First-principles data

Task: estimate the r2SCAN meta-GGA result for the 119Sn Mössbauer effect in BiSn3Mg6 (No. 36).
Answer: mean isomer shift against CaSnO3 or SnO2 2.01 mm/s

Q: What does r2SCAN meta-GGA give for the 119Sn Mössbauer effect in Sn4Rh2Ni (No. 12)?
A: The mean isomer shift against CaSnO3 or SnO2 is 1.98 mm/s.

Task: estimate the r2SCAN meta-GGA result for the 119Sn Mössbauer effect in Sn3Zn4Sr (No. 123).
Answer: mean isomer shift against CaSnO3 or SnO2 1.89 mm/s

Q: What does r2SCAN+rVV10 give for the 119Sn Mössbauer spectrum of Sn2SeS (Pmn21)?
A: The mean isomer shift against CaSnO3 or SnO2 is 3.28 mm/s.

Task: estimate the r2SCAN meta-GGA result for the 119Sn Mössbauer spectrum of V12PdSn3 (Pmmm).
Answer: mean isomer shift against CaSnO3 or SnO2 1.46 mm/s

Q: What does r2SCAN+rVV10 give for the 119Sn Mössbauer effect in Sn2ScMnTe5 (No. 36)?
A: The mean isomer shift against CaSnO3 or SnO2 is 3.21 mm/s.

Q: What does r2SCAN meta-GGA give for the 119Sn Mössbauer spectrum of SrPtSn2 (Immm)?
A: The mean isomer shift against CaSnO3 or SnO2 is 1.99 mm/s.

Q: What does r2SCAN meta-GGA give for the 119Sn Mössbauer spectrum of La2Ni3GaSn4 (P-4m2)?
A: The mean isomer shift against CaSnO3 or SnO2 is 1.73 mm/s.

Task: estimate the r2SCAN+rVV10 result for the 119Sn Mössbauer effect in Sn4CaSe6 (No. 1).
Answer: mean isomer shift against CaSnO3 or SnO2 3.06 mm/s

Task: estimate the r2SCAN meta-GGA result for the 119Sn Mössbauer effect in Sn3Ag8La (No. 156).
Answer: mean isomer shift against CaSnO3 or SnO2 2.64 mm/s

Q: What does r2SCAN meta-GGA give for the 119Sn Mössbauer effect in Sn2YCa (No. 26)?
A: The mean isomer shift against CaSnO3 or SnO2 is 1.93 mm/s.

Q: What does r2SCAN+rVV10 give for the 119Sn Mössbauer effect in Sn3K4Se8 (No. 68)?
A: The mean isomer shift against CaSnO3 or SnO2 is 1.61 mm/s.

Q: What does r2SCAN meta-GGA give for the 119Sn Mössbauer spectrum of IrPtSn2 (Pmma)?
A: The mean isomer shift against CaSnO3 or SnO2 is 1.66 mm/s.

Task: estimate the r2SCAN meta-GGA result for the 119Sn Mössbauer effect in Sn2PtIrLa (No. 129).
Answer: mean isomer shift against CaSnO3 or SnO2 1.57 mm/s

Task: estimate the r2SCAN meta-GGA result for the 119Sn Mössbauer effect in Sn6Fe6Tb (No. 63).
Answer: mean isomer shift against CaSnO3 or SnO2 1.77 mm/s

Task: estimate the r2SCAN meta-GGA result for the 119Sn Mössbauer effect in Sn3Cu4MgSr2 (No. 115).
Answer: mean isomer shift against CaSnO3 or SnO2 1.80 mm/s